Computed values

According to r2SCAN, Cd2SeS (Pna21, no. 33) has an aa component of the lattice thermal conductivity tensor at 300 K (BTE with r2SCAN force constants) of 7.12 W/(m K), a lattice thermal conductivity along the b axis at 300 K (BTE, r2SCAN) of 6.69 W/(m K), a c-axis phonon thermal conductivity κph at T = 300 K (Boltzmann transport equation, r²SCAN meta-GGA) of 7.46 W/(m K), a κ-weighted median phonon MFP (r2SCAN, BTE, 300 K) of 250.4 nm, a directionally averaged lattice thermal conductivity κl at 300 K for a monoisotopic composition (Peierls–Boltzmann equation, r2SCAN) of 7.23 W/(m K) and a four-phonon contribution to the total scattering rate of heat-carrying phonons at 300 K (BTE, r2SCAN) of 33.7 %. According to CCSD(T) embedded in RPA+, V_{O}-mediated S_{O} diffusion in α-quartz SiO2 (neutral charge state) (remark: At the highest saddle the closed shell isn't the lowest electronic state; A doubles amplitude reaches 0.19, so one determinant may be a poor start; this method missed its lab check) has a [0 0 1] migration barrier of 5.25 eV. At the RPA@r2SCAN level, VW (Pm-3m) shows a heat of formation of -0.03 eV per atom. At the LDA level, Co2Ga2Ge (P-3m1) shows an electronic DOS in a window of about ±0.2 eV centered on the Fermi energy of 0.655 states/eV per atom.